Computed values

FeTi₂Si₂ (No. 71) was studied in PBEsol+DMFT, where its largest lasting moment of a d shell in the paramagnet equals 0.325 μB, its largest instantaneous moment of a d shell equals 1.747 μB and its mass enhancement of the quasiparticles equals 1.314.
MgV2B6 (P6/mmm) was studied in PBEsol+DMFT, where its largest lasting moment of a d shell in the paramagnet equals 0.135 μB, its largest instantaneous moment of a d shell equals 1.789 μB and its mass enhancement of the quasiparticles equals 1.201.
Ni₂S₃ (No. 166) (at 4.5 GPa) was studied in PBEsol+DMFT, where its largest lasting moment of a d shell in the paramagnet equals 0.054 μB, its largest instantaneous moment of a d shell equals 1.039 μB and its mass enhancement of the quasiparticles equals 1.147.
Within PBEsol+DMFT, a neutral Co vacancy in TiCoAl (I4mm) (27-atom cell) is found to have a largest lasting moment of a d shell in the paramagnet of 0.269 μB and a largest instantaneous moment of a d shell of 1.649 μB.
Within PBEsol+DMFT, a neutral vacant Mo site (Va_Mo) in VMo₂ (No. 139) (27-atom cell) is found to have a largest lasting moment of a d shell in the paramagnet of 0.249 μB and a largest instantaneous moment of a d shell of 1.864 μB.
Within PBEsol+DMFT, CoFCl (No. 11) is found to have a largest lasting moment of a d shell in the paramagnet of 2.908 μB and a largest instantaneous moment of a d shell of 2.924 μB.
L12 PtNi₃ was studied in PBEsol+DMFT, where its largest lasting moment of a d shell in the paramagnet equals 0.307 μB and its largest instantaneous moment of a d shell equals 1.053 μB.
BaLaRh₂Ge₂ (No. 99) was studied in PBEsol+DMFT, where its largest lasting moment of a d shell in the paramagnet equals 0.040 μB, its largest instantaneous moment of a d shell equals 1.195 μB and its mass enhancement of the quasiparticles equals 1.030.